Simulation summary

| formula | space group | case | theory | remark | result |
|---|---|---|---|---|---|
| double perovskite Ba2ScNbO6 | - | - | SevenNet-0+D3(BJ) (machine-learned potential) | - | E_form -3.20 eV/atom |
| TiWCo9Cu | R3m, rhombohedral | - | DFT (PBEsol) | - | magnetic moment per atom 0.75 Bohr magnetons per atom |
| PbBi2MgO8 | P-1, triclinic | - | DFT (r2SCAN) | - | E_form -1.26 eV/atom |
| scheelite-type PbWO4 | I4_1/a, tetragonal | - | DFT (r2SCAN) | - | per-atom electron population of the occupied O(2p) states 4.8; centre of gravity of the occupied O 2p states with respect to the top of the valence band -2.70 eV |
| C4H4O4Pb | P2_1/c, monoclinic | - | r²SCAN+rVV10 | - | avg. Bader charge (Pb) 1.52 e; avg. Bader charge (H) 0.07 e; avg. Bader charge (C) 0.83 e; avg. Bader charge (O) -1.28 e |
| DyNi2P2 | I4/mmm | (100) surface, 3.8 Å film | DFT (r2SCAN) | doubtful: the cell isn't fully relaxed | surface energy per unit area 1.48 J/m2 |
| ε-Ti2N | P42/mnm | -1.5% uniaxial strain along [001] | vdW-DF-cx | - | average DOS within approximately ±0.2 eV of the Fermi level 0.476 states/eV per atom |
| I-42d ZnSiAs2(101) on P42/mnm GeO2(110) | - | - | r²SCAN+rVV10 with HSE06 band edges | - | barrier height for holes going from ZnSiAs2 to GeO2 3.23 eV; barrier height for electrons going from GeO2 to ZnSiAs2 1.18 eV |
| rock-salt LaAs | Fm-3m, cubic | - | r²SCAN+rVV10 | - | average phonon frequency ⟨ω⟩ 124 cm^-1; Debye temperature Θ_D based on the mean phonon frequency ⟨ω⟩ 238 K; widest gap in the phonon density of states 0 cm^-1; zero-point vibrational energy (ZPVE) 23.1 meV/atom; c_v at 298 K 0.226 kJ/(kg K) |
| Sr3Tc4O12 | Im-3m, cubic | double counting: following, bands: r2scan, kelvin: 600 | r²SCAN+DMFT at 600 K | - | share of the density of states projected onto magnetic ions at the poorer gap edge in dynamical mean-field theory (0 if there is no gap or a wide band sets it) 0.00 % |
| Ho4Si2O7S3 | I4_1/amd, tetragonal | - | DFT (r2SCAN) | - | V_zz(Si) 2.75 ×10²¹ V/m²; EFG asymmetry (Si) 0.96 |
| ZnMnGeO4 | Pnma, orthorhombic | - | r²SCAN+U | - | volume 11.8 Å3/atom |
| Ag4Au3 | Immm, orthorhombic | - | DFT (r2SCAN) | - | unscreened Drude plasma energy 8.05 eV; lowest unscreened intraband plasma energy over electric-field directions 7.63 eV; plasmonic quality factor −ε_1/ε_2 at 633 nm 6.9; percentage of solar radiation absorbed by an opaque slab 15 %; T_vis of a 10 nm film 62 %; width of the hyperbolic region 0.00 eV |
| CrSiTe3 | R-3, rhombohedral | at T = 300 K | r²SCAN+rVV10 | - | median heat-carrier speed in the least thermally conductive direction 0.99 km s⁻¹; median lifetime of phonons carrying heat along the worst-conducting direction 62 ps |
| Nb2MoO8 | Cmm2, orthorhombic | - | hybrid DFT (HSE06) | - | unit-cell parameter a 3.759 Å; unit-cell edge length b 20.48 Å; unit-cell edge length c 3.954 Å; density ρ 4.471 g/cm3; d_max from Nb to its first coordination shell 2.208 Å |
| NbRu2Zn | P4/mmm | 99Ru Mössbauer spectrum | DFT (r2SCAN) | - | Ru Mössbauer isomer shift with respect to ruthenium metal -0.26 mm/s; nuclear quadrupole coupling constant of ruthenium -0.59 mm/s; V_zz(Ru) -7.65 ×10²¹ V/m²; EFG asymmetry (Ru) 0.11 |
| NiCuTe | P4/nmm, tetragonal | - | HISS | - | lowest optical-branch frequency at the BZ center (negative for an imaginary mode) 77.28 cm^-1 |
| Ti5Co6In | P-3m1, trigonal | - | DFT (r2SCAN) | - | E_form -0.37 eV/atom |
| MnGa2MoO8 | Cmmm, orthorhombic | - | r²SCAN+U | - | per-atom electron population of the occupied Mo(4d) states 3.2; centre of gravity of the occupied Mo 4d states with respect to the top of the valence band -4.93 eV; per-atom electron population of the occupied O(2p) states 4.9; centre of gravity of the occupied O 2p states with respect to the top of the valence band -2.99 eV |
| NbAu2 | P6/mmm, hexagonal | - | DFT (PBEsol) | - | elastic stiffness coefficient c13 97.71 GPa; elastic stiffness coefficient c33 428.1 GPa; elastic stiffness coefficient c44 44.67 GPa; Poisson's ratio (Voigt–Reuss–Hill average) 0.340; longitudinal sound velocity v_l (polycrystalline) 4.386 km s⁻¹; aggregate shear-wave velocity V_S 2.160 km s⁻¹ |
| NiAl(110) [Pm-3m] grown on Si2N2O(110) [Cmc2_1] | - | - | r²SCAN+rVV10 | - | d_min (film–substrate) 1.86 Å; interfacial dipole shift -0.336 eV |
| Li2Cd3Br8 | C2/m, monoclinic | - | r²SCAN+rVV10 | - | V_zz(Li) 0.059 ×10²¹ V/m²; EFG asymmetry (Li) 0.12; Li quadrupolar coupling constant C_Q (absolute value) 0.057 MHz; maximum lithium nuclear quadrupole resonance (NQR) frequency 0.029 MHz |
| Tl3Ca2USe6 | C2/m, monoclinic | - | r²SCAN+rVV10 | - | splitting between the top valence band and the next same-spin band 0.13 eV |
| BaGaTeO6 | P-31c, trigonal | - | DFT (r2SCAN) | - | V_zz(Ba) -9.93 ×10²¹ V/m²; EFG asymmetry (Ba) 0.00; Ba quadrupolar coupling constant C_Q (absolute value) 56.7 MHz; maximum barium nuclear quadrupole resonance (NQR) frequency 28.3 MHz; V_zz(Ga) 1.32 ×10²¹ V/m²; EFG asymmetry (Ga) 0.00 |